Computed values

Task: estimate the DFT-LDA result for LaYSi₂O₇ (space group C2).
Answer: volume of the unit cell (Z = 2) 293.2 Å³ and volume per atom 13.33 Å³

Q: What does PET-OMat-S (machine-learned potential) give for Al₂MnCr (space group P4mm)?
A: The volume of the unit cell is 50.64 Å³ and the number of atoms in the cell is 4.

Q: What does GGA-PBEsol give for Ge₅C (space group P2₁)?
A: The volume of the unit cell is 204.2 Å³ and the number of atoms in the cell is 12.

Task: estimate the HSE result for Fe2P-type Pd₂Si.
Answer: volume of the unit cell 125.8 Å³ and number of formula units Z 3

Task: estimate the r²SCAN result for Cu₂AgNi₂ (space group I4mm).
Answer: volume of the unit cell 122.9 Å³ and number of atoms in the cell 10

Task: estimate the GGA-PBEsol result for Zr₃GeO₈ (space group I4̄2m).
Answer: volume of the unit cell (24 atoms) 259.6 Å³

Task: estimate the r²SCAN result for Pb₄CCl₄ (space group I4/mmm).
Answer: volume of the unit cell (18 atoms) 455.0 Å³

Task: estimate the GGA-PBEsol result for CaZnV2O7 (space group C2).
Answer: volume of the unit cell 287.4 Å³, number of formula units Z 2 and volume per atom 13.07 Å³

Task: estimate the r²SCAN result for Ta₂Ca₃Na₂O₉ (space group R32).
Answer: volume of the unit cell (hexagonal axes) 672.5 Å³ and number of atoms in the cell 48

Q: What does GGA-PBEsol give for La2NiSi3 (space group P-6m2)?
A: The volume of the unit cell is 121.8 Å³ and the number of formula units Z is 1.

Q: What does r²SCAN give for MoW (space group Fd3̄m)?
A: The volume of the unit cell is 252.5 Å³ and the number of formula units Z is 8.

Task: estimate the SevenNet-l3i5 (machine-learned potential) result for InScO₃ (space group R32).
Answer: volume of the unit cell (hexagonal axes) 378.8 Å³ and number of formula units Z 6

Q: What does GGA-PBEsol give for ordered Zr₀.₅Ti₀.₅O₂ (space group Pmn2₁)?
A: The volume of the unit cell (12 atoms) is 225.5 Å³.

Task: estimate the Stillinger-Weber (force field) result for CdS (space group P4₂/mnm).
Answer: volume of the unit cell 218.5 Å³ and number of atoms in the cell 8

Q: What does r²SCAN give for AlMo₂TiC₂ (space group P6₃/mmc)?
A: The volume of the unit cell (12 atoms) is 144.9 Å³ and the volume per atom is 12.08 Å³.

Q: What does r2SCAN-L give for InV₂Nb (space group P4/mmm)?
A: The volume of the unit cell (4 atoms) is 66.53 Å³.

Q: What does MS1 give for BaPbTe2 (space group R-3m)?
A: The volume of the unit cell (hexagonal axes, 12 atoms) is 472.4 Å³.

Task: estimate the r²SCAN result for Mg₂GeTe₄ (space group Pnma).
Answer: volume of the unit cell (Z = 4) 862.7 Å³

Q: What does GGA-PBEsol give for Cr3Si-type Nb₃Sb?
A: The volume of the unit cell (Z = 2) is 143.6 Å³ and the volume per atom is 17.95 Å³.

Q: What does PET-OMAD-S (machine-learned potential) give for Sr2NiGe2 (space group C2/m)?
A: The volume of the unit cell is 465.6 Å³ and the number of formula units Z is 4.

Task: estimate the HSE result for In₂CdO₄ (space group P4̄2m).
Answer: volume of the unit cell 123.5 Å³, number of formula units Z 1 and volume per atom 17.65 Å³

Q: What does GGA-PBEsol give for ordered SnS₀.₄Se₀.₄Te₀.₂ (space group R3m)?
A: The volume of the unit cell (hexagonal axes) is 782.0 Å³ and the number of atoms in the cell is 30.

Task: estimate the r²SCAN result for Mg2Zr3N5 (space group I4/mmm).
Answer: volume of the unit cell (20 atoms) 229.8 Å³

Task: estimate the r2SCAN+D4 result for CO₂-III.
Answer: volume of the unit cell (Z = 4) 163.3 Å³

Task: estimate the r²SCAN result for Cr₃NaK₂H₁₂ (space group C2/c).
Answer: volume of the unit cell (Z = 4) 806.4 Å³ and volume per atom 11.20 Å³

Task: estimate the SOGGA result for NiTe₂ (space group Pa3̄).
Answer: volume of the unit cell 246.7 Å³ and number of formula units Z 4

Task: estimate the r2SCAN+D3(BJ) result for Ti₃SeO₅ (space group P31m).
Answer: volume of the unit cell (Z = 1) 133.4 Å³

Q: What does PBE+D3(BJ) give for ordered In₀.₅Ga₀.₅S₀.₂₅Se₀.₇₅ (space group P3m1)?
A: The volume of the unit cell (8 atoms) is 208.9 Å³ and the volume per atom is 26.11 Å³.

Task: estimate the GGA-PBEsol result for HfAl₂N (space group Immm).
Answer: volume of the unit cell 112.8 Å³, number of atoms in the cell 8 and volume per atom 14.09 Å³

Task: estimate the HSE result for BeCd3Se4 (space group I-42m).
Answer: volume of the unit cell 406.5 Å³ and number of atoms in the cell 16

Task: estimate the HSE result for Nb₂ThAgO₃N₃ (space group R3).
Answer: volume of the unit cell (hexagonal axes, Z = 3) 388.5 Å³ and volume per atom 12.95 Å³

Task: estimate the GGA-PBE result for L10 CoPt (space group P4/mmm).
Answer: volume of the unit cell (Z = 1) 26.98 Å³